Simulation summary

[PBE] PtRh in P4/mmm, 1:1 superlattice: resistivity times mean free path, ρλ (along c) = 3.204 10⁻¹⁶ Ω m²
[r2SCAN] Ba2NO3Ta in Immm, carriers: electrons, per-atom: 0.1: superconducting temperature with 0.1 electrons per atom in r2SCAN = 0.7 K, superconducting temperature by anisotropic theory with 0.1 electrons per atom in r2SCAN = 0.9 K, electron-phonon coupling λ with 0.1 electrons per atom in r2SCAN = 0.38, logarithmic mean energy of the phonons that couple with 0.1 electrons per atom in r2SCAN = 24.3 meV
[r2SCAN+rVV10, from the Fermi surface] CuHoSb2 in P4/nmm: mean plasma frequency = 5.23 eV
[PET-OMAD-S (machine-learned potential)] TiCu2Al in Fm-3m, at 4 GPa: shear modulus (Hill average) = 55.36 GPa, Young's modulus (Hill average) = 147.8 GPa, elastic constant C11 = 177.7 GPa, elastic constant C12 = 135.5 GPa, elastic constant C44 = 103.3 GPa, Poisson's ratio (Hill average) = 0.335
[LDA (rigid bands)] Br–Si3–H film carrying 1.2×10¹³ excess electrons per square centimeter: Stark shift of the gap = 33 meV, capacitance-equivalent thickness = 1.48 nm
[r2SCAN] TaNbS2 in P-6m2: formation energy = -0.94 eV/atom
[PBE] Ge5Si2Sn in P3m1, neutral Ge-on-Si antisite (site 1 of 2), 32-atom simulation cell: density of states within about 0.4 eV of the Fermi level = 0.082 states/eV per atom
[r2SCAN+U] FeH2O4Sc in Fdd2: volume = 8.8 Å³/atom